DFT results

NiGa2CrO6 (C2/c) was studied in r2SCAN+U, where its unit-cell volume equals 419.6 Å³ and its number of atoms in the cell equals 40.

LaPd₄In₂ (#139) was studied in MACE-MPA-0 (machine-learned potential), where its cell volume equals 279.0 Å³ and its number of formula units Z equals 2.

LiCoAsO4 (Cmcm) was studied in r2SCAN+U, where its unit cell volume (28 atoms) equals 297.9 Å³ and its volume per atom equals 10.64 Å³.

SrPtGe₃ (#42) was studied in MACE-MPA-0 (machine-learned potential), where its volume of the conventional unit cell (Z = 4) equals 423.5 Å³.

SrAgI₅Br (#1) was studied in PBEsol, where its unit cell volume equals 323.1 Å³, its number of formula units Z equals 1 and its volume per atom equals 40.39 Å³.

Ta₃Zr₂NbSn₂ (#6) was studied in PET-MAD-S 1.6 (machine-learned potential), where its cell volume equals 157.7 Å³ and its number of formula units Z equals 1.

ZrSn₂Se₄Te₂ (#156) was studied in optB88-vdW, where its volume of the conventional unit cell equals 261.9 Å³ and its number of atoms in the cell equals 9.

Within r2SCAN+U, CoTi2O5 (Cmc21) is found to have a unit cell volume (32 atoms) of 369.0 Å³.